DFT results

Within GFN1-xTB (tight binding), tetragonal Ge3Si (P-4m2) is found to have a unit cell volume (4 atoms) of 94.88 Å³.
tetragonal Ga2Ir2La (I4/mmm) was studied in vdW-DF3-opt2, where its unit cell volume (10 atoms) equals 186.5 Å³.
Within LDA, Pb3ZnS4 (Amm2) is found to have a unit-cell volume of 356.8 Å³ and a number of atoms in the cell of 16.
rhombohedral F3LiMg (R3c) was studied in r²SCAN0, where its unit cell volume (hexagonal axes) equals 289.8 Å³ and its number of atoms in the cell equals 30.
monoclinic CsH2KS2 (Pm) was studied in PET-OMat-S (machine-learned potential), where its unit-cell volume equals 173.8 Å³ and its number of formula units Z equals 1.
monoclinic Sc4SiTe3 (P2/c) was studied in r²SCAN, where its volume of the conventional unit cell equals 391.2 Å³ and its number of atoms in the cell equals 16.
BaPbIrGe2 (I4mm) was studied in vdW-DF2, where its cell volume equals 272.1 Å³, its number of formula units Z equals 2 and its volume per atom equals 27.21 Å³.
In5GaAsN5 (Cm) was studied in MACE-MPA-0 (machine-learned potential), where its volume of the unit cell equals 410.0 Å³, its number of formula units Z equals 2 and its volume per atom equals 17.08 Å³.
tetragonal O6Sr2TiZr (P4/mmm) was studied in rigid-ion Morse (force field), where its cell volume V equals 132.1 Å³, its number of formula units Z equals 1 and its volume per atom equals 13.21 Å³.
monoclinic Mo3Ti5 (C2/m) was studied in r²SCAN+rVV10, where its volume of the conventional unit cell equals 256.8 Å³ and its number of atoms in the cell equals 16.
monoclinic NbO10Sb2Ta (Pm) was studied in GGA-PBEsol, where its volume of the unit cell equals 192.6 Å³ and its number of formula units Z equals 1.
Within r²SCAN+U, monoclinic O6Si2W (C2/c) is found to have a volume of the unit cell of 444.6 Å³ and a number of atoms in the cell of 36.